With PBEsol+DMFT, we obtain for Cr4CP3 in C2 an electronic specific heat coefficient C_el/T of 18.096 mJ/(mol K²).

With PBEsol+DMFT, we obtain for Hf2V2C3 in C2/m, No. 12 an electronic specific heat coefficient C_el/T of 7.798 mJ/(mol K²).

With PBEsol+DMFT, we obtain for V8CrFe3 in C2/m, No. 12 an electronic specific heat coefficient C_el/T of 41.10 mJ/(mol K²).

Calculations on Ta4CrW3N4 in I4mm (+3% biaxial strain in the (001) plane) with PBEsol+DMFT (remark: doubtful: the k-mesh, or the interpolation on it, may be too coarse) yield an electronic specific heat coefficient C_el/T of 8.94 mJ/(mol K²).

With PBEsol+DMFT, we obtain for Sc3Rh2Pt in P4/mmm, No. 123 an electronic specific heat coefficient C_el/T of 8.496 mJ/(mol K²).

With PBEsol+DMFT, we obtain for Co4Al3Si in P4/mmm, No. 123 (under 10 GPa pressure) an electronic specific heat coefficient C_el/T of 19.712 mJ/(mol K²).

Calculations on Co4Rh in I4/m, No. 87 ((001) plane strained biaxially by +2%, remaining dimensions unchanged) with PBEsol+DMFT yield an electronic specific heat coefficient C_el/T of 83.80 mJ/(mol K²).

Calculations on TiMoCo3Pt3 in P-4m2, No. 115 with PBEsol+DMFT yield an electronic specific heat coefficient C_el/T of 58.496 mJ/(mol K²).

With PBEsol+DMFT, we obtain for MnRe3Al2 in Amm2, No. 38 an electronic specific heat coefficient C_el/T of 10.362 mJ/(mol K²).

Calculations on FeIn5 in I4/mcm with PBEsol+DMFT yield an electronic specific heat coefficient C_el/T of 77.34 mJ/(mol K²).

Calculations on the (11-20) surface of HfNb2VN4 in P3m1 (4.4 Å film) with PBEsol+DMFT yield an electronic specific heat coefficient C_el/T of 17.136 mJ/(mol K²).

With PBEsol+DMFT, we obtain for Ni3Co in P63/mmc, No. 194 ((0001) biaxial strain, ε = +2.4%) an electronic specific heat coefficient C_el/T of 98.28 mJ/(mol K²).

Calculations on Co3Rh2PtNi2 in Cm, No. 8 with PBEsol+DMFT yield an electronic specific heat coefficient C_el/T of 127.04 mJ/(mol K²).

Calculations on BaNiSn3 in I4mm, No. 107 ((001) biaxial strain, ε = +1%) with PBEsol+DMFT yield an electronic specific heat coefficient C_el/T of 4.875 mJ/(mol K²).

With PBEsol+DMFT, we obtain for VSnPt2S8 in P3m1, No. 156 an electronic specific heat coefficient C_el/T of 45.85 mJ/(mol K²).

With PBEsol+DMFT, we obtain for Zr2VFe3 in R-3m (at 16 GPa) an electronic specific heat coefficient C_el/T of 37.266 mJ/(mol K²).

Calculations on TiV4W in F-43m, No. 216 with PBEsol+DMFT yield an electronic specific heat coefficient C_el/T of 35.664 mJ/(mol K²).

With PBEsol+DMFT, we obtain for Ti5Si in R32, No. 155 (under 5 GPa pressure) an electronic specific heat coefficient C_el/T of 13.338 mJ/(mol K²).

With PBEsol+DMFT, we obtain for Pt2NiSn in P4/mmm an electronic specific heat coefficient C_el/T of 4.068 mJ/(mol K²).

Calculations on PtNi6 in R-3, No. 148 with PBEsol+DMFT yield an electronic specific heat coefficient C_el/T of 118.65 mJ/(mol K²).

Calculations on LaNiAgSi2 in P4/nmm, No. 129 with PBEsol+DMFT yield an electronic specific heat coefficient C_el/T of 3.790 mJ/(mol K²).

With PBEsol+DMFT, we obtain for IrNi5 in P-62m, No. 189 ((0001) biaxial strain, ε = -0.75%) an electronic specific heat coefficient C_el/T of 54.156 mJ/(mol K²).

With PBEsol+DMFT, we obtain for VCoNi2 in P4/mmm, No. 123 an electronic specific heat coefficient C_el/T of 4.200 mJ/(mol K²).

Calculations on 1T-VTe2 in P-3m1 (+4.5% shear strain between [1-100] and [11-20]) with PBEsol+DMFT yield an electronic specific heat coefficient C_el/T of 18.780 mJ/(mol K²).